DFT results

[r²SCAN] Mn2AlSn3Si3 (space group I4mm): volume of the conventional unit cell = 318.2 Å³, number of atoms in the cell = 18
[PET-MAD-S 1.6+D3(BJ) (machine-learned potential)] Al3GaP4 (space group P-43m): volume of the conventional unit cell = 161.4 Å³, number of atoms in the cell = 8
[r²SCAN] Nd(OH)2Br (space group P21/m): volume of the conventional unit cell (12 atoms) = 162.6 Å³, volume per atom = 13.55 Å³
[r²SCAN] Ca2RuH6 (space group Fm-3m): volume of the conventional unit cell (Z = 4) = 372.1 Å³, volume per atom = 10.34 Å³
[r²SCAN] NiGaSn (space group F-43m): volume of the conventional unit cell = 207.0 Å³, number of formula units Z = 4, volume per atom = 17.25 Å³
[rVV10] NiBr2 (space group R-3m): volume of the conventional unit cell (hexagonal axes, 9 atoms) = 215.3 Å³, volume per atom = 23.92 Å³
[MACE-MPA-0 (machine-learned potential)] ordered Ba0.25Ca0.75Te (space group P4/mmm): volume of the conventional unit cell (8 atoms) = 289.8 Å³
[GGA-PBEsol] marcasite CrSb2 (remark: not the ground state): volume of the conventional unit cell (6 atoms) = 128.2 Å³
[r²SCAN] PdBeAs (space group F-43m): volume of the conventional unit cell = 171.6 Å³, number of atoms in the cell = 12
[GGA-PBEsol] Ti2HfC3 (space group I4/mmm): volume of the conventional unit cell (12 atoms) = 129.2 Å³
[GGA-PBEsol] alpha-Si3N4 (space group P31c): volume of the conventional unit cell = 297.3 Å³, number of formula units Z = 4
[r2SCAN+rVV10] La3IrC4 (space group C2/m): volume of the conventional unit cell (Z = 2) = 285.1 Å³
[PBE0] Ga2Sn2S5 (space group Pna21): volume of the conventional unit cell = 879.5 Å³, number of atoms in the cell = 36
[r²SCAN] PbGeC2 (space group P-4m2): volume of the conventional unit cell = 59.46 Å³, number of atoms in the cell = 4
[MACE-MPA-0 (machine-learned potential)] ordered Sr0.5Ca0.5Mg4Ge3 (space group I4/mmm): volume of the conventional unit cell (32 atoms) = 721.8 Å³
[LAK] eitelite Na2Mg(CO3)2: volume of the conventional unit cell (hexagonal axes, Z = 3) = 338.2 Å³
[HSE] Ti2Co3Cu3 (space group Fmmm): volume of the conventional unit cell = 374.4 Å³, number of atoms in the cell = 32
[HSE] scheelite SrWO4 (space group I41/a): volume of the conventional unit cell (Z = 4) = 355.9 Å³
[r2SCAN+U] AlNb7V7AsO32 (space group P1): volume of the conventional unit cell = 505.9 Å³, number of atoms in the cell = 48, volume per atom = 10.54 Å³
[SevenNet-0 (machine-learned potential)] SrCaTi2O6 (space group Pmc21): volume of the conventional unit cell = 239.5 Å³, number of formula units Z = 2
[GFN1-xTB (tight binding)] W4Se7Te (space group Cm): volume of the conventional unit cell = 453.4 Å³, number of formula units Z = 2, volume per atom = 18.89 Å³
[GGA-PBE] Na3Be4As4 (space group P-6m2): volume of the conventional unit cell (11 atoms) = 228.9 Å³, volume per atom = 20.81 Å³
[PET-OMat-S (machine-learned potential)] Ru6CoNiSi4 (space group Pm): volume of the conventional unit cell = 152.7 Å³, number of atoms in the cell = 12
[r²SCAN] La2Pd2Au3 (space group C2/m): volume of the conventional unit cell (14 atoms) = 303.8 Å³